crystal, symmetry, case, method, remark, result
Ba8Rh3Ag, R-3m, -, r²SCAN+rVV10, -, convex hull distance ΔE_hull 35 meV/atom; atomization energy per atom 3.37 eV per atom; D_calc 4.91 g/cm^3
SnPbC2Si8, P1, -, TM, -, average DOS within approximately ±0.4 eV of the Fermi level 0.151 states/eV per atom
RbKSiS3, C2/m, -, r²SCAN+rVV10, -, electron m* at 19° relative to [101] 0.65 m_0; electron effective mass along b 0.70 m_0; electron m* at 3° relative to [10−1] 3.1 m_0
ZrWSe2Te2, P-3m1, -, LDA, -, average DOS within approximately ±0.2 eV of the Fermi level 0.495 states/eV per atom
hexagonal Yb2Fe17, -, -, r2SCAN, -, 5d-projected local density of states at the Fermi level per eV per ytterbium atom 0.39; 4f-projected local density of states at the Fermi level per eV per ytterbium atom 2.88; 3d-projected local density of states at the Fermi level per eV per iron atom 0.47
ZrNbPd14, P4/mmm, -, r2SCAN, -, unscreened Drude plasma energy 4.03 eV; lowest bare plasma energy over all polarisations 3.25 eV; lowest plasmon energy 8.57 eV; localised surface plasmon Q factor (−ε1/ε2) for 633 nm light 0.12; solar absorptance αs (opaque) 37 %; visible light transmission (VLT) through a 10 nm film 15 %
β-Si3N4, -, "cerium-for-silicon substitution, defect formation energy minimized over growth conditions", r²SCAN with HSE06 band edges, further charges may be stable, formation energy at the VBM for charge state +1 3.77 eV; formation energy at the VBM for charge state 0 4.40 eV; formation energy at the VBM for charge state -1 7.75 eV; formation energy at the VBM for charge state -2 13.46 eV; formation energy at the VBM for charge state -3 19.48 eV; formation energy at the VBM for charge state -4 25.50 eV
Cu2Ge3Te4, C2/m, -, r²SCAN+rVV10, -, electron DOS effective mass 0.55 m_0; electron effective density of states (Nc) at 300 K 1e+19 per cm³; energy separation between the two lowest conduction bands 0.46 eV; hole mass 0.21 m_0; valence-band density-of-states effective mass 0.44 m_0; effective valence band density of states (300 K) 7.4e+18 per cm³
ZnVSi2O6, C2/c, -, r²SCAN+U, -, size of the V NMR quadrupolar coupling CQ 2.52 MHz; max. NQR freq. (V) 0.524 MHz; silicon electric field gradient (Vzz) -2.49 ×10²¹ V/m²; electric field gradient asymmetry η at the silicon nucleus 0.31
Ga4SbP3, Amm2, "temperature: 300, mass of: Sb, mass: 74.9", "Boltzmann equation in r²SCAN+rVV10, with Sb's mass set to 74.9", -, "r2SCAN Boltzmann-transport lattice thermal conductivity κ_lat at 300 K, averaged over x, y and z, with the mass of one element artificially changed 31.22 W/(m·K); largest principal value of the r2SCAN BTE lattice thermal conductivity tensor at 300 K with the mass of one element artificially altered 35.02 W/(m·K); κ_lat along the lowest-conductivity axis (T = 300 K, BTE, r²SCAN, mass of one atomic species changed) 28.87 W/(m·K); lattice thermal conductivity anisotropy κ_max/κ_min at 300 K with one element's mass changed (BTE, r2SCAN) 1.21; r2SCAN BTE isotope-pure κph at T = 300 K, averaged over directions, with one element assigned a different mass 32.11 W/(m·K); mean fractional linewidth ⟨Γ/ω⟩ at T = 300 K from the phonon BTE (r2SCAN, one element assigned a different mass) 0.70 %"
1T'-MoTe2 (001) on WN (0001), -, -, r²SCAN+rVV10, -, work of separation 1.86 J/m^2; d_min (film–substrate) 2.59 angstrom; work function difference (MoTe2 minus WN) -0.435 eV
glassy Hf0.82Zr0.1Al0.08O1.96, -, -, r²SCAN+rVV10, a learned potential made the glass, material density 8.727 g/cm^3; tensile modulus 142.613 GPa; mean number of nearest neighbours around a cation 6.351; mean bond length 2.095 angstrom; formation energy per atom (E_form) -3.677 eV per atom
HoBiCd2O6, R3, -, r²SCAN shifted to the HSE06 gap, 4f levels left out, theoretical absorption onset relative to the band gap 0.57 eV; photon energy at which the direct absorption coefficient reaches 10 μm⁻¹ 3.59 eV; coefficient of direct absorption for 589 nm light 0.00 per μm; ideal solar cell efficiency for a 0.5 μm thick absorber with direct absorption only 4.2 %
BaIn5, P6/mmm, -, PET-OMat-S (machine-learned potential), -, frequency of the lowest Γ-point optical mode (negative values denote imaginary frequencies) 38.90 cm-1
TlTbS2, R-3m, -, r²SCAN + SOC, -, intrinsic Seebeck coefficient along the a axis at 900 K 251 uV/K; Seebeck coefficient along c at zero doping and T = 900 K 632 uV/K
MnFe2Pt3, P2/m, -, PBEsol, not the ground state, theoretical electronic band gap 0.00 eV
CdZn2SSe2, Cm, -, Stillinger-Weber (force field), without LO-TO splitting, ω_max(Γ) 432 cm-1
Ta6P, Cmcm, no spin, r²SCAN+rVV10, -, D_calc 15.51 g/cm^3; atomization energy per atom 8.05 eV per atom; DOS at EF 0.481 per eV per atom
ScPbO2Cl, I4mm, -, HSE06, -, heat of formation -2.26 eV per atom
CsCl-type SrTe, Pm-3m, -, r²SCAN+rVV10 shifted to the HSE06 gap, -, coefficient of direct absorption for 589 nm light 0.16 per μm; ideal solar cell efficiency for a 0.5 μm thick absorber with direct absorption only 8.6 %
MnSeF, P3m1, -, r²SCAN+rVV10, -, theoretical electronic band gap of a single layer 0.00 eV; theoretical monolayer band gap in one spin channel 1.91 eV
9R-BaRuO3, R-3m, -, PBE0, -, heat of formation -1.90 eV per atom
Zr3Ir2Si4, C2/m, -, r2SCAN, -, mean atomic volume 16.5 Å³ per atom
TiRuAl2, F-43m, "(111) biaxial strain, ε∥ = +2.25%, ε⊥ = 0", PBEsol, doubtful: the gap is so narrow that the bands may be inverted, CBM effective mass 0.37 m_0
K2Pa2USe6, C2/m, -, r²SCAN+rVV10, -, nearest-neighbour bond length d(Pa–Se) 2.90 angstrom; nearest-neighbour bond length d(U–Se) 2.95 angstrom; nearest-neighbour bond length d(K–Se) 3.28 angstrom
Ag3Zn2SbO6, R-3c, -, r2SCAN, -, heat of formation -1.12 eV per atom
Lu2HgSe2S2, R-3m, -, HSE06, -, theoretical minimum direct band gap 2.41 eV; theoretical band-gap energy (incl. SOC) 1.93 eV
WSiO5, P4/n, -, r2SCAN, -, compression modulus 51 GPa
K2ZnH4, Pnma, conduction electrons, HSE06 + SOC, -, highest power factor normalised by the relaxation time at 300 K 14 ×10¹⁰ W/(m K² s); highest power factor normalised by the relaxation time at 600 K 34 ×10¹⁰ W/(m K² s); highest power factor normalised by the relaxation time at 900 K 52 ×10¹⁰ W/(m K² s)
YbZnCl5, P-1, -, r2SCAN, -, net magnetic moment μ 0.00 μ_B/atom
BaNi2In5, Immm, -, r2SCAN, -, interband contribution to ε2 at 0.5 eV 45; interband contribution to ε2 at 0.75 eV 51; interband contribution to ε2 at 1 eV 47; interband contribution to ε2 at 1.25 eV 32; interband contribution to ε2 at 1.5 eV 26; interband contribution to ε2 at 2 eV 15
HgIn2GeP4, I-42m, -, HSE06, -, net magnetic moment μ 0.00 μ_B/atom